1. BrClK₂ (space group P4/mmm, #123): PET-OMat-S (machine-learned potential) unit cell volume 122.9 Å³, number of formula units Z 1, volume per atom 30.72 Å³
2. Co₂MnSn₃ (space group Cmmm, #65): r2SCAN cell volume (Z = 2) 213.2 Å³, volume per atom 17.77 Å³
3. CeSbSi₂Ti₂ (space group P4mm, #99): MACE-MPA-0 (machine-learned potential) unit cell volume 122.6 Å³, number of formula units Z 1
4. VZn₈ (space group I4/mmm, #139): r2SCAN cell volume 253.5 Å³, number of formula units Z 2
5. K₂S₃Ti (space group C2/m, #12): PBE unit cell volume 582.0 Å³, number of atoms in the cell 24
6. MoZr₃ (space group Immm, #71): EAM (force field) unit cell volume 165.7 Å³, number of formula units Z 2, volume per atom 20.71 Å³
7. In₂LaRh (space group Cmcm, #63): r2SCAN volume of the unit cell 371.7 Å³, number of formula units Z 4, volume per atom 23.23 Å³
8. GeSi₂ (space group P3m1, #156): GFN1-xTB (tight binding) conventional cell volume 272.8 Å³, number of formula units Z 4, volume per atom 22.73 Å³
9. CoNiSi₄ (space group Imma, #74): SevenNet-0 (machine-learned potential) volume of the unit cell 628.7 Å³, number of formula units Z 8
10. BeFO₄PRa (space group Cc, #9): r2SCAN+rVV10 unit-cell volume 410.9 Å³, number of atoms in the cell 32, volume per atom 12.84 Å³
11. SiP2O7 (space group P63/m): PBE cell volume (20 atoms) 240.6 Å³
12. beta-LiPb (space group Pm3̄m, #221): r2SCAN+rVV10 unit cell volume (Z = 1) 43.62 Å³, volume per atom 21.81 Å³
13. AsAu₂O₈P (space group C2, #5): PBE cell volume V (Z = 2) 382.1 Å³
14. WMo2Si6 (space group C222): PBEsol unit cell volume (Z = 2) 238.5 Å³, volume per atom 13.25 Å³
15. C₂NaNdO₆ (space group Pmc2₁, #26): r2SCAN unit cell volume (Z = 2) 241.0 Å³
16. Ni₃Pb₂Se₂ shandite: PBE volume of the conventional unit cell (hexagonal axes) 410.1 Å³, number of formula units Z 3
17. full-Heusler Co₂GaMn: PBEsol conventional cell volume 180.9 Å³, number of atoms in the cell 16
18. Mo₃Si₂ (space group P4/mbm, #127): LDA unit cell volume 138.9 Å³, number of atoms in the cell 10, volume per atom 13.89 Å³
19. Ag₂BaCdZn (space group F222, #22): HSE06 cell volume V (20 atoms) 520.0 Å³
20. L12 NbRh₃: HSE06 cell volume (Z = 1) 56.84 Å³
21. BaCu (space group P63/mmc): vdW-DF3-opt2 unit cell volume (8 atoms) 269.8 Å³
22. BaCuO2 (space group Cmmm): r2SCAN cell volume V 244.3 Å³, number of atoms in the cell 16, volume per atom 15.27 Å³
23. AlN₃ScY (space group P3m1, #156): PBEsol volume of the conventional unit cell 67.42 Å³, number of atoms in the cell 6
24. Al₂F₈O₂ (space group P2₁, #4): r2SCAN+rVV10 unit cell volume (Z = 4) 541.0 Å³